According to r2SCAN, a (11-23)-oriented surface of ScZr7Al6 (P-6m2) has an E_surf of 1.9 J m-2. At the r2SCAN level, the (101) surface of SrGa2O4 (Pnma) shows an E_surf of 1.2 J m-2.